DFT results

r²SCAN+rVV10 gives P-421c Pd4S(001) on P42/nmc ZrO2(001) a shortest distance across the interface of 2.13 Å and an interface dipole Δ of -0.21 eV.
r²SCAN+rVV10 gives LaZn5 (0001) on a La4Ti3O12 (0001) substrate a shortest distance across the interface of 2.06 Å and an interface dipole Δ of 2.43 eV.
r²SCAN+rVV10 predicts that Co2MnSi (110) on a ZnSe (110) substrate has a shortest distance across the interface of 2.37 Å and an interface dipole Δ of 0.79 eV.
r²SCAN+rVV10 gives Im-3m Na(110) on P-4m2 AlInP2(100) [zincblende (110)] a shortest distance across the interface of 2.80 Å and an interface dipole Δ of -1.77 eV.
r²SCAN+rVV10 predicts that Pt (111) on a TeO2 (101) substrate has a shortest distance across the interface of 2.09 Å and an interface dipole Δ of 0.931 eV.
r²SCAN+rVV10 gives Na (110) on a BaSi2O5 (100) substrate a shortest distance across the interface of 2.44 Å and an interface dipole Δ of 2.23 eV.
r²SCAN+rVV10 gives ZnV2O6 (10-1) on a Mg3BN3 (10-12) substrate a shortest distance across the interface of 2.01 Å.
r²SCAN+rVV10 gives Fm-3m Au(111) on I41/a BaWO4(112), fit 3 a shortest distance across the interface of 2.29 Å and an interface dipole Δ of 0.419 eV.
r²SCAN+rVV10 gives TaC (100) on a GeSb2Te4 (0001) substrate a shortest distance across the interface of 3.08 Å.
r²SCAN+rVV10 gives RhSi (100) on a hexagonal CdSe (11-20) substrate a shortest distance across the interface of 2.33 Å and an interface dipole Δ of -0.39 eV.
r²SCAN+rVV10 predicts that CrB4 (001) on an Ag2ZnSiO4 (010) substrate has a shortest distance across the interface of 1.41 Å and an interface dipole Δ of -0.318 eV.
r²SCAN+rVV10 gives Fd-3m LaNi2(111) on Fm-3m CaF2(111) a shortest distance across the interface of 2.51 Å.
r²SCAN+rVV10 gives P213 CoSi(100) on P43212 Y2Ge2O7(001) a shortest distance across the interface of 1.75 Å.
r²SCAN+rVV10 predicts that Fm-3m Al(100) on Pc Ag2ZnSiO4(010) has a shortest distance across the interface of 1.82 Å and an interface dipole Δ of -0.56 eV.
r²SCAN+rVV10 predicts that ScAl3 (110) on a Rb2O (110) substrate, fit 3 has a shortest distance across the interface of 1.83 Å and an interface dipole Δ of 2.71 eV.
r²SCAN+rVV10 gives F-43m GaP(100) on P-4m2 AlInAs2(001) [zincblende (100)] a shortest distance across the interface of 2.36 Å.